Within PBEsol+SOC, InAl$_3$AsP$_3$ (Amm2, #38) is found to have a softest optical mode frequency at q = 0 (negative if unstable) of 52.84 cm⁻¹.
Ti$_3$In$_5$ (Pmmm, #47) was studied in GGA-PBEsol, where its softest optical mode frequency at q = 0 (negative if unstable) equals 79.45 cm⁻¹.
Within r²SCAN, Hg4S2SeTe (Cm) is found to have a softest optical mode frequency at q = 0 (negative if unstable) of 12.43 cm⁻¹.
LuAg2GaS4 (I-4) was studied in MACE-MPA-0 (machine-learned potential), where its softest optical mode frequency at q = 0 (negative if unstable) equals 37.36 cm⁻¹.
Within GGA-PBEsol, CsAgSnCl$_6$ (P312, #149) ([11$\bar{2}$0], [1$\bar{1}$00] shear strain component = +2.25%) is found to have a softest optical mode frequency at q = 0 (negative if unstable) of 21.16 cm⁻¹, a mean clamped-ion dielectric constant of 2.861 and a long-wavelength refractive index n$_∞$ averaged over polarisation directions of 1.692.
Within HSE06+D3(BJ), 2H-TaS$_2$ (+1.5% [11$\bar{2}$0] uniaxial strain) is found to have a softest optical mode frequency at q = 0 (negative if unstable) of 34.03 cm⁻¹.
Within r2SCAN+D3(BJ), α-V$_2$O$_5$ (Pmmn, #59) is found to have a softest optical mode frequency at q = 0 (negative if unstable) of 64.71 cm⁻¹, a mean clamped-ion dielectric constant of 5.168 and a long-wavelength refractive index n$_∞$ averaged over polarisation directions of 2.273. When it is measured, the electronic permittivity is 4 and the refractive index is 2.42.
Ba$_3$La$_3$AlGa$_2$Si$_3$ (C2, #5) was studied in GGA-PBEsol, where its softest optical mode frequency at q = 0 (negative if unstable) equals 58.90 cm⁻¹.